First-principles data

* Be2InSi2N5 (P2_1, monoclinic): r2SCAN meta-GGA conventional cell volume (Z = 4) 380.4 Å³